Y2Pt3CuGa4 (space group No. 115) | r2SCAN meta-GGA | field gradient Vzz (Y): 5.22 ×10²¹ V/m² | field gradient's asymmetry (Y): 0.10 | field gradient Vzz (Cu): 2.21 ×10²¹ V/m² | field gradient's asymmetry (Cu): 0.00 | quadrupole coupling size (Cu): 11.8 MHz | highest NQR line (Cu): 5.88 MHz
V2MoTe5Se (space group No. 8) | r2SCAN+rVV10 | field gradient Vzz (V): -4.83 ×10²¹ V/m² | field gradient's asymmetry (V): 0.62 | quadrupole coupling size (V): 6.08 MHz | highest NQR line (V): 1.25 MHz | field gradient Vzz (Mo): -10.7 ×10²¹ V/m² | field gradient's asymmetry (Mo): 0.34
LaCrO4(OH) (space group No. 14) | r2SCAN meta-GGA | field gradient Vzz (La): -6.10 ×10²¹ V/m² | field gradient's asymmetry (La): 0.82 | quadrupole coupling size (La): 30.4 MHz | highest NQR line (La): 6.03 MHz | field gradient Vzz (Cr): 0.96 ×10²¹ V/m² | field gradient's asymmetry (Cr): 0.91
C16H17AlBrNS (space group No. 2) | r2SCAN+rVV10 | field gradient Vzz (Br): 74.2 ×10²¹ V/m² | field gradient's asymmetry (Br): 0.13 | quadrupole coupling size (Br): 554 MHz | highest NQR line (Br): 278 MHz
MgV2Br6 (space group No. 12) | r2SCAN+U+rVV10 | field gradient Vzz (Mg): 0.113 ×10²¹ V/m² | field gradient's asymmetry (Mg): 0.19 | quadrupole coupling size (Mg): 0.544 MHz | highest NQR line (Mg): 0.162 MHz | field gradient Vzz (V): 0.157 ×10²¹ V/m² | field gradient's asymmetry (V): 0.84
ZrTi4Ga2 (space group No. 65) | r2SCAN meta-GGA | field gradient Vzz (Zr): -2.97 ×10²¹ V/m² | field gradient's asymmetry (Zr): 0.68 | quadrupole coupling size (Zr): 12.6 MHz | highest NQR line (Zr): 3.53 MHz | field gradient Vzz (Ga): 4.68 ×10²¹ V/m² | field gradient's asymmetry (Ga): 0.61
RbAc(SeO3)2 (space group No. 9) | r2SCAN meta-GGA | field gradient Vzz (Rb): -4.77 ×10²¹ V/m² | field gradient's asymmetry (Rb): 0.75 | quadrupole coupling size (Rb): 15.4 MHz | highest NQR line (Rb): 8.39 MHz | field gradient Vzz (Ac): 18.7 ×10²¹ V/m² | field gradient's asymmetry (Ac): 0.60
CdCrO4 (space group No. 63) | r2SCAN meta-GGA | field gradient Vzz (Cd): 2.93 ×10²¹ V/m² | field gradient's asymmetry (Cd): 0.86 | field gradient Vzz (Cr): -0.75 ×10²¹ V/m² | field gradient's asymmetry (Cr): 0.25 | quadrupole coupling size (Cr): 2.73 MHz | highest NQR line (Cr): 1.38 MHz
ScHf2Co2 (space group No. 127) | r2SCAN meta-GGA | field gradient Vzz (Sc): 5.81 ×10²¹ V/m² | field gradient's asymmetry (Sc): 0.00 | quadrupole coupling size (Sc): 30.9 MHz | highest NQR line (Sc): 6.62 MHz | field gradient Vzz (Hf): 15.8 ×10²¹ V/m² | field gradient's asymmetry (Hf): 0.51
ZrCu4Ge2 (space group P42/mnm) | r2SCAN meta-GGA | field gradient Vzz (Zr): 2.07 ×10²¹ V/m² | field gradient's asymmetry (Zr): 0.27 | quadrupole coupling size (Zr): 8.81 MHz | highest NQR line (Zr): 2.60 MHz | field gradient Vzz (Cu): -0.92 ×10²¹ V/m² | field gradient's asymmetry (Cu): 0.92
Na2TlInF6 (space group No. 146) | r2SCAN meta-GGA | field gradient Vzz (Tl): 9.28 ×10²¹ V/m² | field gradient's asymmetry (Tl): 0.00 | field gradient Vzz (In): 0.81 ×10²¹ V/m² | field gradient's asymmetry (In): 0.00 | quadrupole coupling size (In): 15.1 MHz | highest NQR line (In): 2.52 MHz
MgMnF4 (space group No. 15) | r2SCAN+U | field gradient Vzz (Mg): -0.98 ×10²¹ V/m² | field gradient's asymmetry (Mg): 0.45 | quadrupole coupling size (Mg): 4.73 MHz | highest NQR line (Mg): 1.37 MHz | field gradient Vzz (Mn): -3.11 ×10²¹ V/m² | field gradient's asymmetry (Mn): 0.29
MgCdInCl5 (space group C2/c) | r2SCAN+rVV10 | field gradient Vzz (Mg): -0.67 ×10²¹ V/m² | field gradient's asymmetry (Mg): 0.52 | quadrupole coupling size (Mg): 3.22 MHz | highest NQR line (Mg): 0.922 MHz | field gradient Vzz (Cd): -5.56 ×10²¹ V/m² | field gradient's asymmetry (Cd): 0.38
Fr2SrNb2O7 (space group C2/m) | r2SCAN meta-GGA | field gradient Vzz (Fr): 24.1 ×10²¹ V/m² | field gradient's asymmetry (Fr): 0.01 | field gradient Vzz (Sr): 0.62 ×10²¹ V/m² | field gradient's asymmetry (Sr): 0.44 | quadrupole coupling size (Sr): 4.59 MHz | highest NQR line (Sr): 0.754 MHz
BaGa2Br6 (space group No. 146) | r2SCAN+rVV10 | field gradient Vzz (Ba): -6.14 ×10²¹ V/m² | field gradient's asymmetry (Ba): 0.00 | quadrupole coupling size (Ba): 35.0 MHz | highest NQR line (Ba): 17.5 MHz
La2RuCu (space group No. 11) | r2SCAN meta-GGA | field gradient Vzz (Ru): -6.52 ×10²¹ V/m² | field gradient's asymmetry (Ru): 0.44 | quadrupole coupling size (Ru): 72.5 MHz | highest NQR line (Ru): 21.0 MHz | field gradient Vzz (Cu): 5.54 ×10²¹ V/m² | field gradient's asymmetry (Cu): 0.21